First-principles data

1. Fe3O2(BO3) (Pbam): r²SCAN+U elastic tensor component C44 31.6 GPa, elastic tensor component C55 51.5 GPa, elastic tensor component C66 86.2 GPa